Simulation summary

| Compound | Symmetry | Case | Theory | Remark | Result |
|---|---|---|---|---|---|
| chalcopyrite AgGaTe₂ | - | Ag_Ga, at the chemical potential limit most favorable to the defect | r2SCAN+rVV10 with HSE06 band edges | - | formation energy with Fermi level at valence band top (charge 0) 1.38 eV; formation energy with Fermi level at valence band top (charge -1) 1.46 eV; formation energy with Fermi level at valence band top (charge -2) 1.84 eV |
| WO3 | P4/nmm | holes | r2SCAN + SOC | The undoped crystal's own electrons and holes change the coefficient by 10 μV/K or more up to 10¹⁸ per cm³ at 600 K and up to 10¹⁹ at 900 K, and the second set's often at heavier doping and lower temperature too. Those values, of which some even have their sign reversed, hang on the gap, and on giving electrons and holes the same relaxation time. r2SCAN usually makes a gap too narrow. HSE06 gives these bands a gap of 1.70 eV | Seebeck coefficient at 600 K (doping 1e+18 per cm³) 708 μV/K; Seebeck coefficient at 600 K (doping 1e+19 per cm³) 522 μV/K; Seebeck coefficient at 600 K (doping 1e+20 per cm³) 324 μV/K; Seebeck coefficient at 600 K (doping 1e+21 per cm³) 130 μV/K |